compound, space group, case, functional, result
rhombohedral AgPb3SbTe5, R3m, temperature: 600, "PET-OMat, anharmonic (SCPH), on a structure that the potential relaxed and DFT didn't", "minimum static SCPH frequency in the supercell at 600 K with a machine-learning interatomic potential -3 cm⁻¹; static frequency of the softest cell-doubling mode at 600 K (SCPH, machine-learned potential) -3 cm⁻¹; static frequency of the lowest-lying zone-centre optic mode at 600 K by SCPH with a machine-learning interatomic potential 18 cm⁻¹; lowest static optical phonon frequency at Γ, if that mode is polar (SCPH, ML potential, 600 K) 18 cm⁻¹; anharmonicity measure σ^A at 600 K (SCPH, MLIP) 0.59; SCPH atomic volume at 600 K using a machine learning interatomic potential 34.34 Å3/atom"
rhombohedral TlCuSb2Te4, R-3m, temperature: 600, "PET-OMAD, anharmonic (SCPH), on a structure that the potential relaxed and DFT didn't", "minimum static SCPH frequency in the supercell at 600 K with a machine-learning interatomic potential 12 cm⁻¹; static frequency of the softest cell-doubling mode at 600 K (SCPH, machine-learned potential) 12 cm⁻¹; static frequency of the lowest-lying zone-centre optic mode at 600 K by SCPH with a machine-learning interatomic potential 28 cm⁻¹; lattice anharmonicity σ for thermal plus zero-point displacements at 600 K by SCPH with a machine-learning force field 0.53; SCPH atomic volume at 600 K using a machine learning interatomic potential 29.43 Å3/atom; vibrational free energy at 600 K from SCPH with a machine-learned potential -266.5 meV atom⁻¹"